1. Be3Zr3Si2B (space group #189): a learned potential, harmonic, at constant volume, without any electrons' part, on a structure that the potential relaxed and DFT didn't constant-volume heat capacity C_V at 298 K (MLIP, harmonic approximation) 168.3 J/(mol K)
2. scandium nickel silicide (ScNi4Si3) (space group #38): PET-MAD, harmonic, at constant volume, on a structure that the potential relaxed and DFT didn't constant-volume heat capacity C_V at 298 K (MLIP, harmonic approximation) 175.2 J/(mol K)
3. strontium lanthanum gallium sulfide (Sr2LaGaS5) (space group #62): PET-MAD, harmonic, at constant volume, on a structure that the potential relaxed and DFT didn't constant-volume heat capacity C_V at 298 K (MLIP, harmonic approximation) 208.8 J/(mol K)
4. WSi3 (space group Pmma): PET-MAD, harmonic, at constant volume, on a structure that the potential relaxed and DFT didn't constant-volume heat capacity C_V at 298 K (MLIP, harmonic approximation) 83.2 J/(mol K)
5. Al7InYLu7O24 (space group #2): a learned potential, harmonic, at constant volume, without any electrons' part, on a structure that the potential relaxed and DFT didn't constant-volume heat capacity C_V at 298 K (MLIP, harmonic approximation) 724 J/(mol K)
6. AuSiNS (space group #56): PET-MAD, harmonic, at constant volume, on a structure that the potential relaxed and DFT didn't constant-volume heat capacity C_V at 298 K (MLIP, harmonic approximation) 74.4 J/(mol K)
7. CaNiMoO6 (space group #2): PET-OMat, harmonic, at constant volume, on a structure that the potential relaxed and DFT didn't constant-volume heat capacity C_V at 298 K (MLIP, harmonic approximation) 172.8 J/(mol K)
8. PdAs2S4 (space group #14): PET-MAD, harmonic, at constant volume, on a structure that the potential relaxed and DFT didn't constant-volume heat capacity C_V at 298 K (MLIP, harmonic approximation) 157.5 J/(mol K)
9. intermetallic Hf2Al3 (space group #43): a learned potential, harmonic, at constant volume, without any electrons' part, on a structure that the potential relaxed and DFT didn't constant-volume heat capacity C_V at 298 K (MLIP, harmonic approximation) 112.5 J/(mol K)
10. Al4O5 (space group P21/c): PET-MAD, harmonic, at constant volume, on a structure that the potential relaxed and DFT didn't constant-volume heat capacity C_V at 298 K (MLIP, harmonic approximation) 148.5 J/(mol K)
11. Ni2NdSbO6 (space group #62): PET-OMat, harmonic, at constant volume, on a structure that the potential relaxed and DFT didn't constant-volume heat capacity C_V at 298 K (MLIP, harmonic approximation) 196 J/(mol K)
12. cobalt platinum gallium oxide (CoPtGa2O6) (space group #58): PET-OMat, harmonic, at constant volume, on a structure that the potential relaxed and DFT didn't constant-volume heat capacity C_V at 298 K (MLIP, harmonic approximation) 190 J/(mol K)
13. VO2F (space group #9): a learned potential, harmonic, at constant volume, on a structure that the potential relaxed and DFT didn't constant-volume heat capacity C_V at 298 K (MLIP, harmonic approximation) 72.8 J/(mol K)
14. intermetallic Ti3Os2Zn (space group #123), element: Ti: a learned potential, harmonic, at constant volume, without any electrons' part, on a structure that the potential relaxed and DFT didn't constant-volume heat capacity C_V at 298 K (MLIP, harmonic approximation) 136.8 J/(mol K)
15. 8H-SiC: a learned potential, harmonic, at constant volume, without any electrons' part, on a structure that the potential relaxed and DFT didn't constant-volume heat capacity C_V at 298 K (MLIP, harmonic approximation) 26.2 J/(mol K); vs experiment: SiC (phase not stated): heat capacity 26.8 J/(mol K) (ceramic, 298 K, sintered)
16. barium palladium silicide (BaPd3Si5) (space group #160): PET-MAD, harmonic, at constant volume, on a structure that the potential relaxed and DFT didn't constant-volume heat capacity C_V at 298 K (MLIP, harmonic approximation) 202.5 J/(mol K)
17. silver magnesium oxide (Ag2MgO2) (space group #92): PET-MAD, harmonic, at constant volume, on a structure that the potential relaxed and DFT didn't constant-volume heat capacity C_V at 298 K (MLIP, harmonic approximation) 104.0 J/(mol K)
18. Zr2OSe3 (space group #166), element: O: PET-MAD, harmonic, at constant volume, on a structure that the potential relaxed and DFT didn't constant-volume heat capacity C_V at 298 K (MLIP, harmonic approximation) 136.8 J/(mol K)
19. hafnium tin oxide (Hf2SnO6) (space group #14): PET-MAD, harmonic, at constant volume, on a structure that the potential relaxed and DFT didn't constant-volume heat capacity C_V at 298 K (MLIP, harmonic approximation) 168.3 J/(mol K)
20. HfAl2 (space group P63/mmc): a learned potential, harmonic, at constant volume, without any electrons' part, on a structure that the potential relaxed and DFT didn't constant-volume heat capacity C_V at 298 K (MLIP, harmonic approximation) 66.9 J/(mol K)
21. copper molybdenum oxide (CuMo2O7) (space group #2): a learned potential, harmonic, at constant volume, without any electrons' part, on a structure that the potential relaxed and DFT didn't constant-volume heat capacity C_V at 298 K (MLIP, harmonic approximation) 183 J/(mol K)
22. HfAg2GeO5 (space group #14): PET-MAD, harmonic, at constant volume, on a structure that the potential relaxed and DFT didn't constant-volume heat capacity C_V at 298 K (MLIP, harmonic approximation) 181.8 J/(mol K)
23. YGeO3 (space group #12): PET-MAD, harmonic, at constant volume, on a structure that the potential relaxed and DFT didn't constant-volume heat capacity C_V at 298 K (MLIP, harmonic approximation) 97.0 J/(mol K)
24. thallium aluminum selenide (TlAlSe2) (space group #140): a learned potential, harmonic, at constant volume, on a structure that the potential relaxed and DFT didn't constant-volume heat capacity C_V at 298 K (MLIP, harmonic approximation) 93.2 J/(mol K)
25. intermetallic Nb3InBi (space group #129): PET-MAD, harmonic, at constant volume, on a structure that the potential relaxed and DFT didn't constant-volume heat capacity C_V at 298 K (MLIP, harmonic approximation) 120.0 J/(mol K)
26. intermetallic Hf3In2Ga (space group #123): PET-MAD, harmonic, at constant volume, on a structure that the potential relaxed and DFT didn't constant-volume heat capacity C_V at 298 K (MLIP, harmonic approximation) 145.2 J/(mol K)
27. aluminum carbide (AlC) (space group #166): PET-MAD, harmonic, at constant volume, on a structure that the potential relaxed and DFT didn't constant-volume heat capacity C_V at 298 K (MLIP, harmonic approximation) 32.4 J/(mol K)
28. cobalt tin niobium oxide (CoSnNb2O8) (space group #5): a learned potential, harmonic, at constant volume, without any electrons' part, on a structure that the potential relaxed and DFT didn't constant-volume heat capacity C_V at 298 K (MLIP, harmonic approximation) 223 J/(mol K)
29. Ca2LaTaO6 (space group Pc): a learned potential, harmonic, at constant volume, without any electrons' part, on a structure that the potential relaxed and DFT didn't constant-volume heat capacity C_V at 298 K (MLIP, harmonic approximation) 199 J/(mol K)
30. SnRuSi2As5 (space group #29): PET-MAD, harmonic, at constant volume, on a structure that the potential relaxed and DFT didn't constant-volume heat capacity C_V at 298 K (MLIP, harmonic approximation) 204.3 J/(mol K)
31. barium titanium palladium arsenide (BaTi2PdAs4) (space group #2): a learned potential, harmonic, at constant volume, without any electrons' part, on a structure that the potential relaxed and DFT didn't constant-volume heat capacity C_V at 298 K (MLIP, harmonic approximation) 188.8 J/(mol K)
32. HfW2O8 (space group C2/m): a learned potential, harmonic, at constant volume, without any electrons' part, on a structure that the potential relaxed and DFT didn't constant-volume heat capacity C_V at 298 K (MLIP, harmonic approximation) 202 J/(mol K)